First-principles data

tetragonal Ga4SnSb2Te (I-42m) / r²SCAN+rVV10 / unit cell volume 463.0 Å³ / number of formula units Z 2
tetragonal UPt2GaSi (P4/nmm) / r²SCAN / cell volume V (10 atoms) 180.0 Å³ / volume per atom 18.00 Å³
NaMgAs (P4/nmm) / PBEsol / conventional cell volume 136.5 Å³ / number of atoms in the cell 6
half-Heusler HfPtGe / LDA / cell volume (12 atoms) 223.5 Å³
La2PtZnGe2 (P-6m2) / PET-OMAD-S (machine-learned potential) / unit cell volume (6 atoms) 134.9 Å³ / volume per atom 22.49 Å³
rhombohedral AgGaSeTe (R3m) / PBE+D3(BJ) / cell volume V (hexagonal axes) 297.2 Å³ / number of atoms in the cell 12 / volume per atom 24.77 Å³
tetragonal Ti2TaSi2 (P4/mbm) / PET-MAD-S 1.6 (machine-learned potential) / cell volume (Z = 2) 151.9 Å³
rhombohedral GaAlO3 (R3c) / PBE / volume of the conventional unit cell (hexagonal axes, Z = 6) 281.6 Å³